{"compound": "VS", "space_group": "Pnma", "system": "+1.5% shear strain between [001] and [100]", "method": "r2SCAN", "wavenumber of the lowest-lying optical phonon at the Brillouin zone centre (negative if imaginary) [cm⁻¹]": 120.4}
{"compound": "Hf2SnC", "space_group": "R3m", "method": "r2SCAN", "wavenumber of the lowest-lying optical phonon at the Brillouin zone centre (negative if imaginary) [cm⁻¹]": 80.34}
{"compound": "SnGePb6", "space_group": "P3m1", "method": "PET-MAD-S 1.6 (machine-learned potential)", "wavenumber of the lowest-lying optical phonon at the Brillouin zone centre (negative if imaginary) [cm⁻¹]": 16.09}
{"compound": "Hf3Se2Te4", "space_group": "P-3m1", "method": "rVV10", "wavenumber of the lowest-lying optical phonon at the Brillouin zone centre (negative if imaginary) [cm⁻¹]": 17.99}